Computed values

As₆O₁₃ (P2₁/m, no. 11)
functional: DFT (r2SCAN)
hole effective mass along [101]: 2.0 m₀
hole effective mass along the b axis: 2.1 m₀
effective mass of holes at an angle of 19° to [101̄]: 41 m₀

Nd₂Br₅ (neodymium bromide) (P2₁/m, no. 11)
functional: r2SCAN+rVV10
hole effective mass along the b axis: 3.5 m₀
hole effective mass along [101̄]: 21 m₀

BaFSbSe₂ (P4/nmm, no. 129)
functional: r2SCAN+rVV10
basal-plane hole effective mass: 0.052 m₀
mh* (∥ c): 12 m₀

K2NpSbTe4 (P2/m)
functional: r2SCAN+rVV10
hole effective mass along the b axis: 2.6 m₀
hole effective mass at 3° from the c axis: 4.8 m₀
effective hole mass along a direction tilted 3° from the normal to the b–c plane: 43 m₀

Cs3GaTe3 (C2/m)
functional: r2SCAN+rVV10
effective mass of holes at an angle of 3° to [101]: 2.4 m₀
hole effective mass along the b axis: 2.5 m₀
effective mass of holes at an angle of 9° to [101̄]: 4.9 m₀

Be₂ZnH₆ (beryllium zinc hydride) (Ibam, no. 72)
functional: DFT (r2SCAN)
a-axis hole effective mass: 0.77 m₀
hole effective mass along the b axis: 2.8 m₀
mh* (∥ c): 3.0 m₀

Au₂NaPSe₄ (I222, no. 23)
functional: r2SCAN+rVV10
hole effective mass along the b axis: 0.39 m₀
mh* (∥ c): 0.52 m₀
a-axis hole effective mass: 1.9 m₀

H₇NO₈P₂Zn (P2₁/c, no. 14)
functional: r2SCAN+rVV10
hole effective mass at 3° from the c axis: 10 m₀

NaLiCd2Cl6 (R3)
functional: DFT (r2SCAN)
basal-plane hole effective mass: 5.0 m₀
mh* (∥ c): 3.8 m₀

C₁₀H₁₇N₅O₅ (P2₁, no. 4)
functional: r2SCAN+rVV10
hole effective mass along the b axis: 1.2 m₀

Cs₂F₂H₄Si (C2/m, no. 12)
functional: DFT (r2SCAN)
hole effective mass along the b axis: 1.2 m₀
effective mass of holes at 13° to the ab-plane normal: 1.6 m₀
hole effective mass at 13 degrees from the crystallographic a direction: 6.4 m₀

AmFeO₆Te (P3̄1c, no. 163)
functional: r2SCAN+U
basal-plane hole effective mass: 16 m₀
mh* (∥ c): 11 m₀

FeF2·2H2O (C2/m)
functional: r2SCAN+U+rVV10
mh* (∥ c): 6.8 m₀

TlCdSbCl6 (P312)
functional: r2SCAN+rVV10
basal-plane hole effective mass: 2.1 m₀
mh* (∥ c): 1.8 m₀

AsBr₆CdK (P312, no. 149)
functional: r2SCAN+rVV10
basal-plane hole effective mass: 13 m₀
mh* (∥ c): 4.2 m₀

Ag₃SSe₃V (R3m, no. 160)
functional: r2SCAN+rVV10
basal-plane hole effective mass: 0.82 m₀
mh* (∥ c): 0.84 m₀

CaNiPt₃O₈ (calcium nickel platinum oxide) (R3̄m, no. 166)
functional: r2SCAN+U
basal-plane hole effective mass: 3.7 m₀
mh* (∥ c): 6.8 m₀

Li2TcO3 (C2/c)
functional: DFT (r2SCAN)
effective hole mass along a direction tilted 3° from the normal to the b–c plane: 3.9 m₀
hole effective mass at 3° from the c axis: 9.5 m₀

cobalt(II) selenide (P3̄m1, no. 164)
functional: r2SCAN+rVV10
basal-plane hole effective mass: 3.6 m₀
mh* (∥ c): 14 m₀

Pr2SiO4Te (Pbcm)
functional: DFT (r2SCAN)
hole effective mass along the b axis: 0.40 m₀
mh* (∥ c): 5.3 m₀
a-axis hole effective mass: 11 m₀

C₂₀H₂₂N₂NiO₁₀S₂ (P1̄, no. 2)
functional: r2SCAN+rVV10
effective mass of holes at an angle of 2° to [011]: 10 m₀

MgO₆PtTe (P3̄1c, no. 163)
functional: DFT (r2SCAN)
basal-plane hole effective mass: 3.5 m₀
mh* (∥ c): 3.0 m₀

Y2ZnPtO6 (P21/c)
functional: DFT (r2SCAN)
effective hole mass along a direction tilted 23° from the normal to the b–c plane: 1.5 m₀
hole effective mass along the b axis: 1.8 m₀
effective mass of holes at an angle of 3° to [101̄]: 3.1 m₀

Pd₂ZrO₆ (palladium zirconium oxide) (P3̄1m, no. 162)
functional: DFT (r2SCAN)
basal-plane hole effective mass: 3.6 m₀
mh* (∥ c): 2.3 m₀

SrAc₂HfO₆ (strontium actinium hafnium oxide) (R3, no. 146)
functional: DFT (r2SCAN)
basal-plane hole effective mass: 2.6 m₀
mh* (∥ c): 11 m₀

HgI₃ (mercury iodide) (C2, no. 5)
functional: r2SCAN+rVV10
hole effective mass at 4° from the c axis: 0.78 m₀
effective hole mass along a direction tilted 4° from the normal to the b–c plane: 2.2 m₀
hole effective mass along the b axis: 4.2 m₀

BrCl₆Rb₂V (C2, no. 5)
functional: r2SCAN+rVV10
hole effective mass along the b axis: 23 m₀

K3CeCr2O8 (Cm)
functional: r2SCAN+U
hole effective mass along the b axis: 3.0 m₀
a-axis hole effective mass: 17 m₀

BiAsO3 (P21/c)
functional: r2SCAN+rVV10
effective hole mass along a direction tilted 14° from the normal to the b–c plane: 1.2 m₀
hole effective mass along the b axis: 1.4 m₀
hole effective mass at 14° from the c axis: 2.5 m₀

MgAs₂ (magnesium arsenide) (P2₁/c, no. 14)
functional: r2SCAN+rVV10
mh* (∥ c): 0.27 m₀
hole effective mass along the b axis: 9.8 m₀
hole effective mass perpendicular to the bc plane: 11 m₀

Li₄ReO₅ (lithium rhenium oxide) (P1̄, no. 2)
functional: DFT (r2SCAN)
effective mass of holes at an angle of 10° to [101]: 6.8 m₀
effective hole mass at 14 degrees from the direction perpendicular to the a–c plane: 14 m₀

ClHg₂I₃ (Pmm2, no. 25)
functional: r2SCAN+rVV10
a-axis hole effective mass: 0.37 m₀
mh* (∥ c): 2.5 m₀
hole effective mass along the b axis: 4.5 m₀